r2SCAN+rVV10 predicts that Pm-3m ScPd₃ (100) on Cmce Bi₂TeO₆ (010) has a closest atomic contact across the interface of 2.08 angstrom and an interface dipole Δ of -0.964 eV. r2SCAN+rVV10 predicts that Fd-3m LiGa (100) on I4₁/a HfGeO₄ (001) has a closest atomic contact across the interface of 1.78 angstrom and an interface dipole Δ of -0.619 eV. r2SCAN+rVV10 gives P2₁/m ZrTe₃ (001) on Imma Zn₂SnO₄ (001) [spinel (100)] a closest atomic contact across the interface of 2.80 angstrom and an interface dipole Δ of -0.474 eV. r2SCAN+rVV10 gives Fm-3m Th(110) on Pna21 MgSiN2(010) a closest atomic contact across the interface of 2.19 angstrom and an interface dipole Δ of -0.23 eV. r2SCAN+rVV10 predicts that R32 Ni₃Se₂ (10-11) on Pm-3m BaSnO₃ (100), lattice match 3 has a closest atomic contact across the interface of 2.01 angstrom and an interface dipole Δ of 0.0221 eV. r2SCAN+rVV10 gives Fm-3m ErAs (100) on P4₂/nmc HfO₂ (001) a closest atomic contact across the interface of 2.23 angstrom and an interface dipole Δ of 0.04 eV. r2SCAN+rVV10 gives Fm-3m Rh (110) on F-43m CdTe (110) a closest atomic contact across the interface of 2.63 angstrom and an interface dipole Δ of 0.265 eV. r2SCAN+rVV10 predicts that Pm-3m ScAl₃ (100) on Pa-3 MgSe₂ (100) has a closest atomic contact across the interface of 2.43 angstrom and an interface dipole Δ of -1.53 eV. r2SCAN+rVV10 predicts that Im-3m Mo(110) on Fm-3m HfO2(111) has a closest atomic contact across the interface of 2.19 angstrom and an interface dipole Δ of 0.83 eV. r2SCAN+rVV10 gives R-3m Pt₂Te₃ (0001) on P-3m1 SnSe₂ (0001) a closest atomic contact across the interface of 3.73 angstrom and an interface dipole Δ of -1.04 eV. r2SCAN+rVV10 gives Fm-3m Al (100) on Fm-3m K₂S (111), lattice match 2 a closest atomic contact across the interface of 3.52 angstrom and an interface dipole Δ of 1.16 eV. r2SCAN+rVV10 gives P2₁3 CoSi (110) on R3c LiTaO₃ (11-20) a closest atomic contact across the interface of 1.67 angstrom and an interface dipole Δ of 1.13 eV.